Calculated properties

crystal	space group	theory	remark	E_ads(dissociated NH3, adjacent fragments, r2SCAN) [eV]
CaNiAl4(001) slab	#51	DFT (r2SCAN)	on (001), N next to Ca, H to Al	-1.49
SmCu2Ge2(103) slab	#139	DFT (r2SCAN)	on (103), N next to Cu and Sm, H to Ge and Sm	-0.31